Computed values

rev-vdW-DF2 predicts that HfZrF8 (space group C2) has a magnetization M of 0.00 μ_B/atom. r2SCAN gives rhombohedral Co2O3 (space group R-3c) a magnetization M of 0.00 μ_B/atom.